First-principles data

Lu2 Ni3 Si5 (space group Ibam)
functional: PET-OMat-S (machine-learned potential)
unit-cell volume (Z = 4): 584.4 Å³

cesium diuranate (space group C2/m)
functional: r2SCAN
unit cell volume (Z = 2): 437.8 Å³
volume per atom: 19.90 Å³

ordered Al0.5Ga0.5Sb (space group P-4m2)
functional: LDA
unit cell volume: 113.9 Å³
number of atoms in the cell: 4
volume per atom: 28.48 Å³

ZrTaBSn (space group P3m1)
functional: r2SCAN
unit-cell volume: 283.3 Å³
number of atoms in the cell: 16

ordered Cd1.5Zn1.5P2 (space group P-42m)
functional: PBE
unit-cell volume (10 atoms): 215.5 Å³
volume per atom: 21.55 Å³

strontium hexafluorozirconate (space group Fm-3m)
functional: LDA
unit cell volume: 663.4 Å³
number of atoms in the cell: 32

Ba1 Co1 Ni3 O8 (space group R-3m)
functional: PBEsol
cell volume V (hexagonal axes, 39 atoms): 503.9 Å³

RbMg4As3 (space group P4/mmm)
functional: r2SCAN
cell volume V: 209.2 Å³
number of formula units Z: 1